DFT results

Crystal  Space group  Functional  Result
C<sub>30</sub>H<sub>26</sub>Cu<sub>3</sub>N<sub>4</sub>O<sub>10</sub>  P-1  r²SCAN+rVV10  volume of the unit cell (73 atoms) 693.5 Å³; volume per atom 9.500 Å³
SnHf<sub>3</sub>O<sub>8</sub>  P-4m2  PBE  volume of the unit cell 137.3 Å³; number of formula units Z 1
YAuO2  R-3m  r2SCAN  volume of the unit cell (hexagonal axes) 198.0 Å³; number of formula units Z 3
Ga<sub>3</sub>Ni<sub>9</sub>BC<sub>2</sub>  P-3m1  HSE06  volume of the unit cell (Z = 1) 158.3 Å³
Nb3MoRu2  P4/mmm  MACE-MPA-0 (machine-learned potential)  volume of the unit cell (6 atoms) 98.56 Å³; volume per atom 16.43 Å³
In3AlSb2P2  Amm2  PET-OMat-S+D3(BJ) (machine-learned potential)  volume of the unit cell 456.4 Å³; number of formula units Z 2; volume per atom 28.52 Å³
Sr<sub>2</sub>N<sub>2</sub>H  C2/c  PBEsol  volume of the unit cell (20 atoms) 349.1 Å³; volume per atom 17.45 Å³
Li2Co3O6  C2/m  r²SCAN+U  volume of the unit cell (22 atoms) 192.7 Å³
Lu<sub>2</sub>Te<sub>3</sub> (lutetium(III) telluride)  C2/m  r²SCAN+D4  volume of the unit cell (40 atoms) 1326 Å³
Hg<sub>3</sub>ZnSeTe<sub>3</sub>  R3m  LDA  volume of the unit cell (hexagonal axes) 736.3 Å³; number of formula units Z 3
Pb<sub>3</sub>SiSn<sub>4</sub>  Cm  PET-OMat-S (machine-learned potential)  volume of the unit cell 591.4 Å³; number of atoms in the cell 16
U3Si  I4/mcm  r²SCANh  volume of the unit cell (16 atoms) 309.6 Å³; volume per atom 19.35 Å³
MgSiO3  Pbca  r2SCAN  volume of the unit cell 831.2 Å³; number of formula units Z 16
CoB  Pnma  r²SCAN+D3  volume of the unit cell (Z = 4) 59.76 Å³
Al<sub>2</sub>GeS  I-42d  PET-OMAD-S (machine-learned potential)  volume of the unit cell (16 atoms) 349.5 Å³
MgSb<sub>2</sub>TiS<sub>6</sub>  R3  PET-OMat-S (machine-learned potential)  volume of the unit cell (hexagonal axes, 30 atoms) 682.4 Å³
Be<sub>5</sub>LiH<sub>11</sub>  P2<sub>1</sub>/c  r2SCAN  volume of the unit cell (68 atoms) 544.7 Å³
Sr2Sn4Sb3As  Cm  HSE06  volume of the unit cell 628.6 Å³; number of atoms in the cell 20
InGa3BAs5  R3m  r²SCAN+SOC  volume of the unit cell (hexagonal axes, 30 atoms) 661.5 Å³
Na2H6PtO6  P-3  MACE-MPA-0+D3(BJ) (machine-learned potential)  volume of the unit cell (15 atoms) 133.7 Å³
NiCoMn<sub>2</sub>  P4/mmm  PET-OMat-S (machine-learned potential)  volume of the unit cell (Z = 1) 48.19 Å³
VTiO<sub>4</sub>  Pc  PET-OMat-S (machine-learned potential)  volume of the unit cell (Z = 2) 126.6 Å³; volume per atom 10.55 Å³
Ba2SrFeN3  P21/m  r2SCAN  volume of the unit cell 299.7 Å³; number of atoms in the cell 14
Fe3Pd8  Cmmm  r2SCAN  volume of the unit cell (44 atoms) 630.1 Å³; volume per atom 14.32 Å³
BiBa<sub>2</sub>Li<sub>8</sub>Sb<sub>3</sub>  Pm  PBEsol  volume of the unit cell (14 atoms) 339.8 Å³
delafossite copper aluminum oxide  R-3m  BLYP  volume of the unit cell (hexagonal axes, Z = 3) 127.7 Å³
ScAlO<sub>3</sub> (scandium aluminate)  C2/m  rigid-ion Morse (force field)  volume of the unit cell 218.0 Å³; number of formula units Z 4
PbLiN  P4<sub>2</sub>/mmc  PET-OMat-S (machine-learned potential)  volume of the unit cell (Z = 2) 105.0 Å³
ScSr<sub>2</sub>O<sub>4</sub>  I4/mmm  HSE06  volume of the unit cell 210.5 Å³; number of atoms in the cell 14
Ga<sub>4</sub>V<sub>8</sub>CN<sub>3</sub>  P-3m1  r2SCAN  volume of the unit cell (Z = 1) 186.1 Å³; volume per atom 11.63 Å³
BiLuF<sub>6</sub>  P-6m2  HSE06  volume of the unit cell (Z = 1) 96.88 Å³
stibnite antimony trisulfide  Pnma  r²SCAN+rVV10  volume of the unit cell (20 atoms) 494.4 Å³